Within DFT-r2SCAN, S substituting for C at the TiC(111)/4H-SiC(0001) interface (0.76×10¹⁴/cm²) (remark: an idealized interface; this method failed its lab check on Si and Ge) is found to have a dopant energy at the interface minus that in bulk 4H-SiC of -4.65 eV, an E(solute at interface) − E(solute in bulk TiC) of 0.25 eV and an electron barrier change due to interface doping, Φ$_{Bn}$(doped) − Φ$_{Bn}$(clean) of 0.00 eV.
Within DFT-r2SCAN, tin-119 Mössbauer spectra of Mg$_5$Pd$_6$Sn in Cmmm, #65 is found to have a Sn isomer shift relative to CaSnO$_3$ or SnO$_2$ of 1.41 mm/s and a Sn quadrupole splitting of -0.03 mm/s.
Within DFT-HSE06, perovskite CaCsH$_3$ is found to have a calculated E$_g$ of 4.30 eV.
CsBaLaCl6 in P-31c was studied in r2SCAN+rVV10, where its energy above hull (E$_{hull}$) equals 125 meV atom⁻¹, its cohesive energy equals 4.38 eV/atom and its crystal density equals 2.93 g/cm^3.
Within r2SCAN+rVV10, AsAu$_2$Ba$_2$Bi in P-6m2, #187 is found to have a number of 5p electrons per barium atom in filled states of 6.0, an occupied Ba 5p band center relative to the Fermi level of -14.09 eV, a number of 5d electrons per gold atom in filled states of 9.8, an occupied Au 5d band center relative to the Fermi level of -4.91 eV, a number of 6s electrons per bismuth atom in filled states of 1.8 and an occupied Bi 6s band center relative to the Fermi level of -11.24 eV.
Within r2SCAN+rVV10, a neutral Te vacancy in MgCd3Te4 in I-42m (Te-rich) is found to have a defect formation energy without geometry optimisation of 3.95 eV and a change in total magnetic moment of 0.0 μ_B.
F$_3$HMg$_2$ in Amm2, #38 was studied in DFT-r2SCAN, where its closest Mg–H contact distance equals 1.93 Å and its closest Mg–F contact distance equals 1.98 Å.
Within DFT-PBEsol, CoMn$_2$Zn in P4mm, #99 (pressure: 10 GPa) (remark: doubtful) is found to have a cell volume per atom of 10.8 Å³/atom.
Within HSEsol, Be$_{15}$CdCu$_8$Ga$_8$Te$_{32}$ in P-4, #81 is found to have a calculated E$_g$ of 1.63 eV.
Within DFT-r2SCAN, a neutral rhodium-site vacancy in CsRh$_5$S$_8$ in C2/m, #12 (4i site at (0.16, 0, 0.47), Rh-rich conditions) is found to have a formation energy of 2.55 eV.
Within DFT-r2SCAN, the (0001) Cu$_3$Si$_2$ surface in R-3m, #166 (9.8 Å thick layer) is found to have a WF of 5.07 eV.
Within DFT-r2SCAN, GeLaOsSi in P2$_1$/m, #11 is found to have an ω$_p$ of 3.28 eV, a square root of the mean-square Fermi velocity of 4.67 ×10⁵ m/s, a figure of merit ρ$_{0λ}$ of 23.4 ×10⁻¹⁶ Ω m², a smallest intraband plasma frequency of 2.67 eV, a highest plasma frequency ω$_p$ in any direction of 3.75 eV and a figure of merit ρλ along the optimal transport axis of 19.8 ×10⁻¹⁶ Ω m².
BiPd$_6$Y$_{12}$ in Im-3, #204 was studied in DFT-r2SCAN, where its Y-4d N(E$_F$) per eV per Y atom equals 0.58, its Pd-4d N(E$_F$) per eV per Pd atom equals 0.075, its Bi-6s N(E$_F$) per eV per Bi atom equals 0.032 and its Bi-6p N(E$_F$) per eV per Bi atom equals 0.22.
Within DFT-PBEsol, the (110) NbRu$_2$Zr surface in Fm-3m, #225 (6.7 Å thick layer) is found to have a WF of 4.43 eV.
Within DFT-r2SCAN, Ba$_2$MnPt$_3$Sn$_4$ in P-4m2, #115 is found to have a magnetic moment of 0.39 μ_B/atom.
LiMgAuSe2 in Pccm was studied in DFT-r2SCAN, where its formation energy equals -1.00 eV/atom.